DFT results

* ordered Sr0.5Ca1.5Ag3In (space group R3m): PET-MAD-S 1.6 (machine-learned potential) Hill shear modulus 19.45 GPa, Hill-averaged Young's modulus 51.43 GPa, C11 80.78 GPa, C12 30.84 GPa, C13 33.68 GPa, C33 74.85 GPa
* AlB4N3P2 (space group R3m): PET-OMAD-S (machine-learned potential) Hill shear modulus 138.8 GPa, Hill-averaged Young's modulus 342.4 GPa, C11 371.5 GPa, C12 144.5 GPa, C13 88.00 GPa, C33 551.4 GPa
* CaAl2Te4 (calcium aluminum telluride) (space group I422): r2SCAN Hill shear modulus 12.64 GPa, Hill-averaged Young's modulus 33.06 GPa, C11 32.84 GPa, C12 28.23 GPa, C13 15.36 GPa
* Ca2WO5 (calcium tungsten oxide) (space group C2/c): MACE-MPA-0 (machine-learned potential) Hill shear modulus 53.80 GPa, Hill-averaged Young's modulus 131.4 GPa, highest phonon frequency at q = 0 for the cell used in the calculation 829.3 cm-1, ν (Hill average) 0.221, aggregate compressional wave velocity VP 5.383 km/s, transverse acoustic velocity vT in polycrystalline form 3.221 km/s